We ran r2SCAN+rVV10 on Al2Se3 (space group Cc) (at 600 K) and found that its upper cut-off frequency enclosing 50% of the integrated spectral thermal conductivity κ(ω) for 100 nm grains is 50 cm-1 and its upper cut-off frequency enclosing 90% of the integrated spectral thermal conductivity κ(ω) for 100 nm grains is 120 cm-1.
We ran DFT (r2SCAN) on La$_2$CoIr$_3$Ge$_4$ (space group P-4m2) and found that its bulk modulus B is 147 GPa.
We ran DFT (r2SCAN) on NbCrAl (space group Amm2) and found that its closest Cr–Cr contact distance is 2.32 Å, its minimum Cr–Al interatomic distance is 2.46 Å, its minimum Nb–Cr interatomic distance is 2.87 Å and its minimum Nb–Al interatomic distance is 2.89 Å.
We ran r2SCAN+rVV10 on a random alloy of MgTe0.938O0.062 (space group P63mc) and found that its mixing enthalpy is 52.2 meV/atom, its ΔH$_{mix}$/[x(1 − x)] is 1.781 eV per shared site, its theoretical density is 3.84 g/cm3 and its relative volume of mixing ΔV$_{mix}$/V$_{Vegard}$ is -0.8 %.
We ran DFT (r2SCAN) on NaSr$_3$RhO$_6$ (space group R-3c) and found that its m(Rh) is 0.92 μB.
When Mg$_2$MnVO$_6$ (space group P1) is calculated with hybrid DFT (HSE06), the theoretical E$_g$ (direct) is 1.94 eV.
When amorphous Si46N31C23 at 2.801 g/cm³ is calculated with DFT (r2SCAN) (remark: a learned potential made the glass), the zero-frequency dielectric constant is 10.679.
We ran DFT (r2SCAN) on RbTi$_2$(PO$_4$)$_3$ (space group R-3c) and found that its frequency ω of the strongest infrared-active mode is 970 cm-1, its integrated molar absorption coefficient of the strongest IR band is 6212 km/mol, its sum of infrared (IR) band intensities is 29589 km/mol and its frequency of the highest polar LO mode is 1217 cm-1.
We ran DFT (r2SCAN) on BaAl$_3$Si (space group I4mm) and found that its shear modulus G is 39.2 GPa, its Young's modulus is 96.2 GPa, its Poisson's ratio (μ) is 0.23, its theoretical density is 3.64 g/cm3, its bulk modulus B is 58.0 GPa and its Ranganathan–Ostoja-Starzewski anisotropy index is 0.86.
When Mg$_2$V$_2$O$_7$ (001) [P-1]/ZrO$_2$ (110) [P2$_1$/c] is calculated with r2SCAN+rVV10 with HSE06 band edges, the valence band lineup (Mg$_2$V$_2$O$_7$ measured from ZrO$_2$) is -1.26 eV and the conduction band lineup (Mg$_2$V$_2$O$_7$ measured from ZrO$_2$) is -2.24 eV.
When Fm-3m Co(100) on Fm-3m TaC(100) is calculated with r2SCAN+rVV10, the work of separation W$_{sep}$ is 2.97 J/m^2, the closest atomic contact across the interface is 1.99 Å and the contact potential across the interface is 0.82 eV.
We ran r2SCAN+rVV10 on SbPO$_4$ (space group Pnma) and found that its minimum P–O interatomic distance is 1.53 Å and its minimum Sb–O interatomic distance is 2.00 Å.
We ran hybrid DFT (HSE06) on a Se-on-Zn antisite defect (SeZn) in ordered Cd$_{0.8}$Zn$_{0.2}$Se (space group R3m) and found that its (+1/0) thermodynamic transition level above the valence band edge is 0.29 eV and its (+1/0) thermodynamic transition level below the conduction band edge is 1.28 eV.
We ran DFT (r2SCAN) on Ti$_4$ON$_3$ (space group Pm-3m) and found that its superconducting pairing gap is 3.9 meV, its spread in the pairing gap Δ is 46 %, its London magnetic penetration depth is 38 nm, its ξ is 16 nm, its phonon-enhanced Sommerfeld coefficient is 19 mJ/(K² mol of formula units) and its spin-summed Fermi-level DOS is 0.47 per eV per atom.
When Y2ZnGe3 (space group Pnma) is calculated with DFT (r2SCAN), the theoretical energy band gap is 0.00 eV.
We ran DFT-PBEsol on CrIr3 (space group Pm-3m) and found that its minority-spin electron-phonon coupling constant λ is 0.24 and its λ$_{tr}$ (minority spin) is 0.25.
When SnSb$_3$ (space group R-3m) is calculated with MS-PBEl, the formation energy per atom is -0.01 eV/atom.
We ran DFT (r2SCAN) on Zr$_6$Pb$_2$O (space group P4/mnc) and found that its bare plasma frequency ω$_{pl}$ is 2.12 eV, its r.m.s. Fermi speed is 2.45 ×10⁵ m/s, its bulk resistivity × electron mean free path is 29.4 ×10⁻¹⁶ Ω m², its minimum plasma frequency is 2.09 eV, its maximum Drude plasma frequency is 2.16 eV and its product of resistivity and electron mean free path along the most favourable axis is 27.7 ×10⁻¹⁶ Ω m².
We ran DFT (r2SCAN) on La$_2$MgPt$_2$ (space group P4/mbm) and found that its bulk modulus B is 79 GPa.
We ran r2SCAN+U on Rb$_3$Ba$_2$PuO$_6$ (space group C2/m) and found that its E$_{hull}$ is 0.0 meV/atom and its theoretical density is 5.93 g/cm3.
When NbIr (100) [P4/mmm] grown on ZnSnP$_2$ (110) [I-42d] is calculated with r2SCAN+rVV10 (remark: this method failed a lab check: work of separation), the work of separation W$_{sep}$ is 3.46 J/m^2.
We ran r2SCAN shifted to the HSE06 gap on BaIn$_2$HfF$_8$ (space group P2/m) and found that its principal index of refraction at λ = 589 nm with vibration direction 13° from c is 1.71, its refractive index for 589 nm light polarised parallel to the b-axis is 1.82 and its RI at 589 nm (vibration direction 16° from a) is 1.85.
When BaCu (space group P63/mmc) is calculated with r2SCAN+rVV10, the shear modulus G is 8 GPa and the Young's modulus is 20 GPa.
When V$_5$Mn$_3$ (space group P4/mmm) is calculated with DFT (r2SCAN), the reflectivity (450 nm) is 54 %, the reflectivity (550 nm) is 55 %, the reflectivity (633 nm) is 55 % and the reflectivity (650 nm) is 55 %.